Calculated properties

compound & symmetry & method & electron complexity factor (HSE06) & minimum eigenvalue of the electron effective mass tensor at the HSE06 level [m_0] & m$_{e}$* (HSE06, heaviest direction) [m_0] & minimum vertical separation between the two lowest conduction bands near the CBM (HSE06) [eV] & assured electron complexity factor (HSE06) & assured DOS mass m$_{d}$* for electrons from HSE06 [m_0] \\
\hline
calcium bismuth oxide CaBiO$_{3}$ & P2$_{1}$/c & HSE06 & 1 & 0.46 & 0.99 & 0.14 & 1 & 0.59 \\